Within r²SCAN+rVV10, Ba3CaU2S9 in P-3m1 is found to have an electron density of states mass of 4.8 m_e, an effective density of conduction states at 300 K of 2.6e+20 per cm³, a distance to the next conduction band of its spin of 0.07 eV, a hole density of states mass of 29 m_e, an effective density of valence states at 300 K of 3.9e+21 per cm³ and a distance to the next valence band of its spin of 0.18 eV.
OsOF3 in P2_12_12_1 was studied in DFT (r2SCAN), where its electron density of states mass equals 10 m_e, its effective density of conduction states at 300 K equals 8.3e+20 per cm³, its distance to the next conduction band of its spin equals 0.03 eV, its hole mass equals 0.88 m_e, its hole density of states mass equals 5.4 m_e and its effective density of valence states at 300 K equals 3.1e+20 per cm³.
Within r²SCAN+rVV10, KBaI3 in Cmcm is found to have an electron density of states mass of 0.88 m_e, an effective density of conduction states at 300 K of 2.1e+19 per cm³, a distance to the next conduction band of 0.04 eV, a hole mass of 2.2 m_e, a hole density of states mass of 2.0 m_e and an effective density of valence states at 300 K of 6.9e+19 per cm³.
RuH2Cl6 in C2/c was studied in r²SCAN+rVV10, where its electron density of states mass equals 6.8 m_e, its effective density of conduction states at 300 K equals 4.5e+20 per cm³, its distance to the next conduction band of its spin equals 0.00 eV, its distance to the conduction bottom of the other spin equals 1.39 eV, its hole mass equals 4.8 m_e and its hole density of states mass equals 5.0 m_e.
Within DFT (r2SCAN), Sr3Os2O10 in C2/m is found to have an electron density of states mass of 5.0 m_e, an effective density of conduction states at 300 K of 2.8e+20 per cm³, a distance to the next conduction band of 0.53 eV, a hole mass of 2.5 m_e, a hole density of states mass of 9.3 m_e and an effective density of valence states at 300 K of 7.1e+20 per cm³.
K2ZnSiSe4 in Fddd was studied in r²SCAN+rVV10, where its electron density of states mass equals 1.1 m_e, its effective density of conduction states at 300 K equals 2.8e+19 per cm³, its distance to the next conduction band equals 0.06 eV, its hole mass equals 1.4 m_e, its hole density of states mass equals 1.5 m_e and its effective density of valence states at 300 K equals 4.8e+19 per cm³.
Li3Pb2PaS6 in C2/m was studied in DFT (r2SCAN), where its electron density of states mass equals 14 m_e, its effective density of conduction states at 300 K equals 1.4e+21 per cm³, its distance to the next conduction band equals 0.14 eV, its hole mass equals 0.51 m_e, its hole density of states mass equals 0.60 m_e and its effective density of valence states at 300 K equals 1.2e+19 per cm³.
Within r²SCAN+U, ZnW2O6 in Cc is found to have an electron density of states mass of 1.6 m_e, an effective density of conduction states at 300 K of 5.1e+19 per cm³, a distance to the next conduction band of its spin of 0.14 eV, a distance to the conduction bottom of the other spin of 0.36 eV, a hole mass of 5.8 m_e and a hole density of states mass of 6.6 m_e.
C2H6O2S in Cmcm was studied in r²SCAN+rVV10, where its electron density of states mass equals 0.76 m_e, its effective density of conduction states at 300 K equals 1.7e+19 per cm³, its distance to the next conduction band equals 0.33 eV, its hole mass equals 2.7 m_e, its hole density of states mass equals 3.3 m_e and its effective density of valence states at 300 K equals 1.5e+20 per cm³.
Rb2CuClF3 in Aea2 was studied in DFT (r2SCAN), where its electron density of states mass equals 14 m_e, its effective density of conduction states at 300 K equals 1.4e+21 per cm³, its distance to the next conduction band of its spin equals 0.00 eV, its distance to the conduction bottom of the other spin equals 2.76 eV, its hole mass equals 5.8 m_e and its hole density of states mass equals 12 m_e.
Sr10CoFe4Mo5O30 in P1 was studied in r²SCAN+U, where its electron density of states mass equals 2.6 m_e, its effective density of conduction states at 300 K equals 1.1e+20 per cm³, its distance to the next conduction band of its spin equals 0.01 eV, its distance to the conduction bottom of the other spin equals 0.20 eV, its hole mass equals 3.1 m_e and its hole density of states mass equals 5.3 m_e.
Ba2CaCl6 in Immm was studied in r²SCAN+rVV10, where its electron density of states mass equals 2.4 m_e, its effective density of conduction states at 300 K equals 9.6e+19 per cm³, its distance to the next conduction band equals 0.36 eV, its hole mass equals 1.6 m_e, its hole density of states mass equals 4.1 m_e and its effective density of valence states at 300 K equals 2.1e+20 per cm³.